Calculated properties

Compound & Method & Remark & Ideal work of separation [J m-2] & Work of adhesion (capped at twice the metal surface energy) [J m-2] & Contact angle [°] \\
\hline
Re(0001) coating on Sc2O3(110) (bixbyite structure) & r2SCAN+rVV10 & this method failed a lab check: a work of adhesion's change between two substrates & 1.53 & 1.53 & 121 \\